First-principles data

SevenNet-l3i5 (machine-learned potential) run on Ti-Rh-Pt compound TiRh4Pt (F-43m, No. 216) finished: unit cell volume (Z = 4) = 365.0 Å³
MACE-MPA-0 (machine-learned potential) run on Nb4Ag3 (P6/mmm) finished: unit cell volume = 124.8 Å³, number of formula units Z = 1, volume per atom = 17.83 Å³
r2SCAN+rVV10 run on Cl4DyH2Tm (P-6m2, No. 187) finished: unit cell volume = 151.5 Å³, number of formula units Z = 1
r2SCAN+rVV10 run on SeTeZn2 (Cm, No. 8) finished: unit cell volume = 402.6 Å³, number of formula units Z = 4